When the V$_\text{O}$ defect in GaLiSi$_{2}$O$_{6}$ clinopyroxene (#15) (8f (0.13, 0.26, 0.67), growth conditions giving the lowest defect formation energy) is calculated with r2SCAN with HSE06 band edges (remark: further charges may be stable; The perfect crystal gains by a distortion that a defect or a carrier set off in another calculation, so it is probably unstable at 0 K, and these numbers are for the undistorted form), the formation energy with Fermi level in mid gap is 1.01 eV.

We ran r2SCAN on calcium hafnium rhodium silicide (Ca$_{2}$HfRh$_{5}$Si$_{2}$) (#127) and found that its states at the Fermi level is 0.27 per eV per atom.

When TiRuIrAl (F-43m) is calculated with r2SCAN with spin–orbit coupling, the r2SCAN gap with the coupling is 0.29 eV.

We ran HSE06 on the Cu$_\text{i}$ defect in La$_{40}$O$_{60}$ glass (at.%) (remark: this method failed its lab check; a learned potential made the glass) and found that its standard deviation over sites of the transition level above valence band (+2/+1) is 0.53 eV, its standard deviation over sites of the transition level above valence band (+1/0) is 0.20 eV, its standard deviation over sites of the transition level above valence band (0/-1) is 0.46 eV and its standard deviation over sites of the transition level above valence band (+1/-1) is 0.19 eV.

When Sb$_{39}$Se$_{27}$S$_{34}$ glass is calculated with r2SCAN+rVV10 (remark: a learned potential made the glass), the harmonic heat capacity (100 K) is 0.214 J/(g K), the harmonic heat capacity (150 K) is 0.256 J/(g K), the harmonic heat capacity (200 K) is 0.277 J/(g K), the harmonic heat capacity (250 K) is 0.289 J/(g K), the harmonic heat capacity (300 K) is 0.296 J/(g K) and the harmonic heat capacity (400 K) is 0.303 J/(g K).

We ran r2SCAN on hafnium platinum aluminum germanide (Hf$_{3}$PtAl$_{3}$Ge$_{2}$) (#189) and found that its interband ε2 (0.5 eV) is 53, its interband ε2 (0.75 eV) is 31, its interband ε2 (1 eV) is 36, its interband ε2 (1.25 eV) is 26, its interband ε2 (1.5 eV) is 21 and its interband ε2 (2 eV) is 24.

We ran r2SCAN on Ra3Sc2O5F2 (I4/mmm) and found that its computed least direct gap is 4.21 eV and its computed band gap with spin-orbit coupling is 4.00 eV.

We ran r2SCAN+rVV10 with HSE06 band edges on a WC (10$\bar{1}$1) [P$\bar{6}$m2]/MoO$_{3}$ (100) [Pnma] Schottky contact (remark: this method failed a lab check: a barrier's change between two metals on one substrate) and found that its electron barrier is 0.18 eV and its hole barrier is 3.03 eV.

When Cu$_{2}$Te$_{2}$Se (#2) is calculated with HSE06, the computed band gap with spin-orbit coupling is 0.00 eV.

We ran r2SCAN on ZnSbAsO$_{6}$ (#163) and found that its electrons per atom (filled shells, Zn 3d) is 10, its band centre from the valence band top (filled shells, Zn 3d) is -3.95 eV, its electrons per atom (filled shells, Sb 5s) is 0.7, its band centre from the valence band top (filled shells, Sb 5s) is -8.04 eV, its electrons per atom (filled shells, Sb 5p) is 1.1 and its band centre from the valence band top (filled shells, Sb 5p) is -4.61 eV.

When MnV3O8 (Cm) (at 300 K) is calculated with r2SCAN+U, the frequency below which heat is carried (50%) is 68 cm-1 and the frequency below which heat is carried (90%) is 239 cm-1.

We ran r2SCAN with HSE06 band edges on Ta on Zn's site in ZnTa2O6 (Pbcn) (in the growth that favours it most) (remark: further charges may be stable) and found that its formation energy with Fermi level in mid gap is -3.61 eV.